Computed values

At the an optimally tuned hybrid (PBE-based) level, LuWN₃ (space group R3c, No. 161) shows a tuned short-range Fock exchange fraction α of 13.6 % and a ⟨r²⟩ − ⟨r⟩² of the Wannier function used for tuning of 2.01 Å².